Y3Ni4Ge4 (space group Immm) | r2SCAN | formation energy: -0.8 eV/atom